Within r2SCAN+rVV10 with HSE06 band edges, Ba5Ta4O15 (0001) with a SrS (100) overlayer is found to have a valence band step from Ba5Ta4O15 to SrS of 2.19 eV and a conduction band step from Ba5Ta4O15 to SrS of 1.26 eV.